Computed values

We ran DFT (r2SCAN) on RuNi2Ta (#123) and found that its local magnetic moment on Ta is -0.05 μ_B, its local magnetic moment on Ni is 0.27 μ_B and its local magnetic moment on Ru is 0.14 μ_B.

When Y3CeK4Te8 (#166) is calculated with r2SCAN+rVV10, the local magnetic moment on Ce is 1.04 μ_B.

We ran DFT (r2SCAN) on FeCoPt2 (Cmmm) and found that its local magnetic moment on Fe is 3.35 μ_B, its local magnetic moment on Co is 2.20 μ_B and its local magnetic moment on Pt is 0.41 μ_B.

When RhFe2Hf3 (#123) is calculated with DFT (r2SCAN), the local magnetic moment on Fe is 1.30 μ_B.

When Eu2YTaO7 (Cmcm) is calculated with DFT (r2SCAN), the local magnetic moment on Eu is 5.93 μ_B.

We ran r2SCAN+U on Tutton's salt Rb2Fe(SO4)2·6H2O and found that its local magnetic moment on Fe is 3.48 μ_B.

We ran DFT (r2SCAN) on HfMnRh2 (P4/mmm) and found that its local magnetic moment on Hf is -0.08 μ_B, its local magnetic moment on Mn is 4.07 μ_B and its local magnetic moment on Rh is 0.40 μ_B.

We ran DFT (r2SCAN) on FePt6Zn (P4/mmm) and found that its local magnetic moment on Fe is 3.56 μ_B.

We ran DFT (r2SCAN) on RhRuSc6 (#139) and found that its local magnetic moment on Ru is 0.11 μ_B and its local magnetic moment on Rh is 0.16 μ_B.

We ran DFT (r2SCAN) on NpScLi2Se4 (#10) and found that its local magnetic moment on Sc is 0.04 μ_B and its local magnetic moment on Np is 3.68 μ_B.

When Pt3Rh12Cr (#123) is calculated with DFT (r2SCAN), the local magnetic moment on Cr is 2.57 μ_B.

We ran DFT (r2SCAN) on Cr4Mo5V (#123) and found that its local magnetic moment on V is 0.41 μ_B.

When Nb3MnMg4N8 (#166) is calculated with DFT (r2SCAN), the local magnetic moment on Mn is 3.62 μ_B and the local magnetic moment on Nb is 0.03 μ_B.

When Cs2PuSe2Cl2 (I4/mmm) is calculated with r2SCAN+rVV10, the local magnetic moment on Pu is 4.16 μ_B and the local magnetic moment on Se is -0.16 μ_B.

We ran DFT (r2SCAN) on Ni8RuS8 (Fm-3m) and found that its local magnetic moment on Ni is 0.23 μ_B and its local magnetic moment on Ru is -0.05 μ_B.

When Ba6PdAg (R-3) is calculated with DFT (r2SCAN), the local magnetic moment on Ag is -0.04 μ_B.